Task: estimate the r2SCAN result for CCo2Ge2Sr2 (C2/m).
Answer: 3d-projected electron count per Co site in the occupied bands 7.9, centroid of the occupied Co 3d PDOS (EF = 0) -2.36 eV, 4s-projected electron count per Ge site in the occupied bands 1.6, centroid of the occupied Ge 4s PDOS (EF = 0) -8.71 eV, 4p-projected electron count per Ge site in the occupied bands 3.4 and centroid of the occupied Ge 4p PDOS (EF = 0) -2.60 eV

Q: What does r2SCAN give for ErSi2 (Cmcm)?
A: The 5d-projected electron count per Er site in the occupied bands is 2.3, the centroid of the occupied Er 5d PDOS (EF = 0) is -2.42 eV, the 3p-projected electron count per Si site in the occupied bands is 2.8 and the centroid of the occupied Si 3p PDOS (EF = 0) is -2.80 eV.

Q: What does r2SCAN give for Sc6SbO12 (R-3)?
A: The 3d-projected electron count per Sc site in the occupied bands is 1.2, the centroid of the occupied Sc 3d PDOS (EF = 0) is -2.35 eV, the 5s-projected electron count per Sb site in the occupied bands is 0.6, the centroid of the occupied Sb 5s PDOS (EF = 0) is -7.40 eV, the 5p-projected electron count per Sb site in the occupied bands is 1.0 and the centroid of the occupied Sb 5p PDOS (EF = 0) is -4.35 eV.

Q: What does r2SCAN give for Fe4Ni3Si (Immm)?
A: The 3d-projected electron count per Fe site in the occupied bands is 6.7, the centroid of the occupied Fe 3d PDOS (EF = 0) is -3.08 eV, the 3d-projected electron count per Ni site in the occupied bands is 8.8, the centroid of the occupied Ni 3d PDOS (EF = 0) is -2.64 eV, the 3p-projected electron count per Si site in the occupied bands is 3.2 and the centroid of the occupied Si 3p PDOS (EF = 0) is -4.99 eV.

Q: What does r2SCAN give for AlCu2InS4 (I-4)?
A: The 3d-projected electron count per Cu site in the occupied bands is 9.8, the occupied Cu 3d band centre relative to the VBM is -1.55 eV, the 5s-projected electron count per In site in the occupied bands is 1.0, the occupied In 5s band centre relative to the VBM is -7.22 eV, the 5p-projected electron count per In site in the occupied bands is 1.5 and the 3p-projected electron count per Al site in the occupied bands is 1.6.

Q: What does r²SCAN+rVV10 give for Cs6AuH2Br3 (C2/m)?
A: The 4p-projected electron count per Br site in the occupied bands is 5.8 and the occupied Br 4p band centre relative to the VBM is -2.01 eV.

Task: estimate the r²SCAN+rVV10 result for FSe (P1).
Answer: 4p-projected electron count per Se site in the occupied bands 3.3, occupied Se 4p band centre relative to the VBM -3.07 eV, 2p-projected electron count per F site in the occupied bands 5.3 and occupied F 2p band centre relative to the VBM -5.53 eV

Q: What does r²SCAN+rVV10 give for K2S2Se (Cmc21)?
A: The 3p-projected electron count per K site in the occupied bands is 6.0, the occupied K 3p band centre relative to the VBM is -13.57 eV, the 4p-projected electron count per Se site in the occupied bands is 4.1, the 3p-projected electron count per S site in the occupied bands is 4.8 and the occupied S 3p band centre relative to the VBM is -2.19 eV.

Q: What does r2SCAN give for La2Pt5Si (Imm2)?
A: The 5d-projected electron count per La site in the occupied bands is 1.9, the centroid of the occupied La 5d PDOS (EF = 0) is -3.50 eV, the 4f-projected electron count per La site in the occupied bands is 0.2, the centroid of the occupied La 4f PDOS (EF = 0) is -2.67 eV, the 5d-projected electron count per Pt site in the occupied bands is 9.0 and the centroid of the occupied Pt 5d PDOS (EF = 0) is -3.50 eV.

Task: estimate the r²SCAN+rVV10 result for CuLaSTe (R-3m).
Answer: 5d-projected electron count per La site in the occupied bands 1.8, 4f-projected electron count per La site in the occupied bands 0.2, occupied La 4f band centre relative to the VBM -2.08 eV, 3d-projected electron count per Cu site in the occupied bands 9.9, occupied Cu 3d band centre relative to the VBM -2.04 eV and 5s-projected electron count per Te site in the occupied bands 1.7

Task: estimate the r2SCAN result for In2PdY5 (Pbam).
Answer: 4d-projected electron count per Y site in the occupied bands 1.9, centroid of the occupied Y 4d PDOS (EF = 0) -1.62 eV, 4d-projected electron count per Pd site in the occupied bands 9.2, centroid of the occupied Pd 4d PDOS (EF = 0) -3.63 eV, 5s-projected electron count per In site in the occupied bands 1.2 and centroid of the occupied In 5s PDOS (EF = 0) -5.68 eV

Task: estimate the r2SCAN result for Pt2Si2Yb (I4/mmm).
Answer: 5d-projected electron count per Yb site in the occupied bands 2.0, centroid of the occupied Yb 5d PDOS (EF = 0) -4.38 eV, 4f-projected electron count per Yb site in the occupied bands 13.7, centroid of the occupied Yb 4f PDOS (EF = 0) -0.36 eV, 5d-projected electron count per Pt site in the occupied bands 9.0 and centroid of the occupied Pt 5d PDOS (EF = 0) -4.39 eV

Q: What does r2SCAN give for TiTa2Sn (P4/mmm)?
A: The 5p-projected electron count per Sn site in the occupied bands is 3.1 and the centroid of the occupied Sn 5p PDOS (EF = 0) is -3.62 eV.

Q: What does r2SCAN give for NiP2Si3 (P1)?
A: The 3d-projected electron count per Ni site in the occupied bands is 8.8, the centroid of the occupied Ni 3d PDOS (EF = 0) is -3.11 eV, the 3p-projected electron count per Si site in the occupied bands is 2.6, the centroid of the occupied Si 3p PDOS (EF = 0) is -4.44 eV, the 3p-projected electron count per P site in the occupied bands is 3.6 and the centroid of the occupied P 3p PDOS (EF = 0) is -4.41 eV.

Task: estimate the r2SCAN result for Ga3Nb2Zr3 (P63/mcm).
Answer: 4d-projected electron count per Zr site in the occupied bands 3.0, centroid of the occupied Zr 4d PDOS (EF = 0) -1.36 eV, 4d-projected electron count per Nb site in the occupied bands 4.2, centroid of the occupied Nb 4d PDOS (EF = 0) -1.67 eV, 4s-projected electron count per Ga site in the occupied bands 1.1 and centroid of the occupied Ga 4s PDOS (EF = 0) -6.45 eV

Task: estimate the r2SCAN result for Y2Co2SiC (Immm).
Answer: 2p-projected electron count per C site in the occupied bands 3.4 and centroid of the occupied C 2p PDOS (EF = 0) -3.90 eV

Q: What does r2SCAN give for Au2GdO16S4 (C2/m)?
A: The 5d-projected electron count per Gd site in the occupied bands is 1.1, the occupied Gd 5d band centre relative to the VBM is -6.47 eV, the 4f-projected electron count per Gd site in the occupied bands is 7.0, the occupied Gd 4f band centre relative to the VBM is -4.77 eV, the 5d-projected electron count per Au site in the occupied bands is 9.1 and the occupied Au 5d band centre relative to the VBM is -4.11 eV.

Task: estimate the r2SCAN result for N3Rb3Tc (P21/c).
Answer: 4p-projected electron count per Rb site in the occupied bands 6.0, occupied Rb 4p band centre relative to the VBM -12.12 eV, 4d-projected electron count per Tc site in the occupied bands 4.9, occupied Tc 4d band centre relative to the VBM -4.26 eV, 2p-projected electron count per N site in the occupied bands 4.2 and occupied N 2p band centre relative to the VBM -2.74 eV

Q: What does r²SCAN+U give for FeO14P4V (P1)?
A: The 2p-projected electron count per O site in the occupied bands is 5.0 and the occupied O 2p band centre relative to the VBM is -3.13 eV.

Task: estimate the r²SCAN+rVV10 result for AsS3Te (P21/c).
Answer: 3p-projected electron count per S site in the occupied bands 4.4 and occupied S 3p band centre relative to the VBM -3.42 eV

Q: What does r²SCAN+rVV10 give for IrRuTe6 (P-1)?
A: The 5p-projected electron count per Te site in the occupied bands is 4.0 and the centroid of the occupied Te 5p PDOS (EF = 0) is -3.45 eV.

Q: What does r2SCAN give for ScPdPtCu (F-43m)?
A: The 3d-projected electron count per Sc site in the occupied bands is 1.8, the centroid of the occupied Sc 3d PDOS (EF = 0) is -3.20 eV, the 4d-projected electron count per Pd site in the occupied bands is 9.4, the centroid of the occupied Pd 4d PDOS (EF = 0) is -3.39 eV, the 5d-projected electron count per Pt site in the occupied bands is 9.1 and the centroid of the occupied Pt 5d PDOS (EF = 0) is -3.62 eV.

Q: What does r2SCAN give for La6Pd2Sn (Immm)?
A: The 5s-projected electron count per Sn site in the occupied bands is 1.4, the centroid of the occupied Sn 5s PDOS (EF = 0) is -7.23 eV, the 5p-projected electron count per Sn site in the occupied bands is 2.9 and the centroid of the occupied Sn 5p PDOS (EF = 0) is -1.92 eV.

Q: What does r2SCAN give for FeNi9Y2 (Cmmm)?
A: The 4d-projected electron count per Y site in the occupied bands is 2.3, the centroid of the occupied Y 4d PDOS (EF = 0) is -2.79 eV, the 3d-projected electron count per Fe site in the occupied bands is 6.6, the centroid of the occupied Fe 3d PDOS (EF = 0) is -3.35 eV, the 3d-projected electron count per Ni site in the occupied bands is 8.8 and the centroid of the occupied Ni 3d PDOS (EF = 0) is -2.00 eV.

Task: estimate the r2SCAN result for CN4Ti5 (R-3m).
Answer: 3d-projected electron count per Ti site in the occupied bands 2.5, centroid of the occupied Ti 3d PDOS (EF = 0) -4.05 eV, 2p-projected electron count per C site in the occupied bands 3.4, centroid of the occupied C 2p PDOS (EF = 0) -3.81 eV, 2p-projected electron count per N site in the occupied bands 4.2 and centroid of the occupied N 2p PDOS (EF = 0) -5.44 eV

Q: What does r²SCAN+rVV10 give for Tm2Te5O13 (P-1)?
A: The 5d-projected electron count per Tm site in the occupied bands is 1.2, the occupied Tm 5d band centre relative to the VBM is -3.43 eV, the 5s-projected electron count per Te site in the occupied bands is 1.4, the occupied Te 5s band centre relative to the VBM is -8.06 eV, the 5p-projected electron count per Te site in the occupied bands is 1.9 and the occupied Te 5p band centre relative to the VBM is -4.31 eV.

Task: estimate the r2SCAN result for MnPd4PtP (P4/mmm).
Answer: 3p-projected electron count per P site in the occupied bands 3.4 and centroid of the occupied P 3p PDOS (EF = 0) -5.37 eV

Task: estimate the r²SCAN+rVV10 result for Pu2S6Tl3Zr (C2/m).
Answer: 4d-projected electron count per Zr site in the occupied bands 2.6, 3p-projected electron count per S site in the occupied bands 4.5 and centroid of the occupied S 3p PDOS (EF = 0) -4.01 eV

Task: estimate the r2SCAN result for Ag5Au5Ga2 (C2/m).
Answer: 4p-projected electron count per Ga site in the occupied bands 2.5 and centroid of the occupied Ga 4p PDOS (EF = 0) -4.01 eV

Task: estimate the r2SCAN result for AgGa4RhY2 (Amm2).
Answer: 4s-projected electron count per Ga site in the occupied bands 1.1, centroid of the occupied Ga 4s PDOS (EF = 0) -6.70 eV, 4p-projected electron count per Ga site in the occupied bands 2.3 and centroid of the occupied Ga 4p PDOS (EF = 0) -2.88 eV

Task: estimate the r²SCAN+rVV10 result for Cs2MoOS3 (Pnma).
Answer: 5p-projected electron count per Cs site in the occupied bands 6.0, occupied Cs 5p band centre relative to the VBM -7.18 eV, 4d-projected electron count per Mo site in the occupied bands 4.5, occupied Mo 4d band centre relative to the VBM -3.38 eV, 2p-projected electron count per O site in the occupied bands 4.7 and occupied O 2p band centre relative to the VBM -3.31 eV

Task: estimate the r²SCAN+rVV10 result for Al2Sb4Sr3 (C2/c).
Answer: 3p-projected electron count per Al site in the occupied bands 2.0, 5s-projected electron count per Sb site in the occupied bands 1.6, occupied Sb 5s band centre relative to the VBM -9.16 eV, 5p-projected electron count per Sb site in the occupied bands 4.3 and occupied Sb 5p band centre relative to the VBM -2.15 eV